DFT results

ScInN2 (P-4m2) was studied in GGA-PBEsol, where its lowest optical phonon at the zone centre (negative if imaginary) equals 159.7 cm⁻¹, its mean electronic relative permittivity equals 6.867 and its long-wavelength refractive index (mean over directions) equals 2.620.